Calculated properties

| formula | symmetry | case | functional | result |
|---|---|---|---|---|
| CoLaSb2(101) | P4/nmm, No. 129 | 8.0 Å film | PBEsol+DMFT | electronic heat capacity coefficient γ 18.412 mJ/(mol K²) |
| Al3Pd4La2Ca | P-4m2, No. 115 | - | r2SCAN | energy above hull 77 meV/atom; cohesive energy 4.49 eV/atom; states at Fermi level 0.73 per eV per atom; unenhanced Sommerfeld coefficient 17.2 mJ/(mol K²); density 6.44 g/cm³ |
| Co2B3 | P63/mmc, No. 194 | on the lattice of Ru2B3 | PBEsol+DMFT | electronic heat capacity coefficient γ 12.420 mJ/(mol K²) |
| MgAu2Zn4 | R-3m | - | r2SCAN | energy above hull 29 meV/atom; cohesive energy 2.32 eV/atom; states at Fermi level 0.26 per eV per atom; unenhanced Sommerfeld coefficient 4.20 mJ/(mol K²); density 9.73 g/cm³; formation energy with spin-orbit coupling -0.272 eV/atom |
| Ti2Hf2As | P-3m1, No. 164 | - | PBEsol+DMFT | electronic heat capacity coefficient γ 10.105 mJ/(mol K²) |
| Pt3CaO6 | Immm, No. 71 | - | r²SCAN, quasi-harmonic to first order, at constant pressure, with the electrons' part, if any | heat capacity at constant pressure at 300 K by r2SCAN 192 J/(mol K) |
| Au5PtSc6 | Immm, No. 71 | - | r2SCAN | energy above hull 6 meV/atom; cohesive energy 4.84 eV/atom; states at Fermi level 0.58 per eV per atom; unenhanced Sommerfeld coefficient 16.4 mJ/(mol K²); density 10.51 g/cm³; formation energy with spin-orbit coupling -0.954 eV/atom |
| AuAgHf4N2 | Amm2, No. 38 | - | r2SCAN | energy above hull 36 meV/atom; cohesive energy 6.31 eV/atom; states at Fermi level 0.27 per eV per atom; unenhanced Sommerfeld coefficient 5.12 mJ/(mol K²); density 13.99 g/cm³; formation energy with spin-orbit coupling -1.154 eV/atom |
| MnCa2SbO6 | P-1, No. 2 | - | r²SCAN+U | vibrational entropy (50 K) 7 J/(mol K); vibrational entropy (100 K) 39 J/(mol K); vibrational entropy (200 K) 118 J/(mol K); vibrational entropy (298 K) 188 J/(mol K); vibrational entropy (600 K) 339 J/(mol K); vibrational entropy (1000 K) 461 J/(mol K) |
| MnPtF6 | R-3 | - | r²SCAN+U | isochoric heat capacity (50 K) 36.0 J/(mol K); isochoric heat capacity (100 K) 84.0 J/(mol K); isochoric heat capacity (200 K) 139.2 J/(mol K); isochoric heat capacity (298 K) 164.8 J/(mol K); isochoric heat capacity (600 K) 189.6 J/(mol K); isochoric heat capacity (1000 K) 196.0 J/(mol K) |
| Ir6CoTi | P4/mmm, No. 123 | - | r2SCAN | energy above hull 53 meV/atom; cohesive energy 6.87 eV/atom; states at Fermi level 0.76 per eV per atom; unenhanced Sommerfeld coefficient 14.40 mJ/(mol K²); density 18.75 g/cm³; formation energy with spin-orbit coupling -0.353 eV/atom |
| TiTaC | Cm, No. 8 | - | PBEsol+DMFT | electronic heat capacity coefficient γ 5.103 mJ/(mol K²) |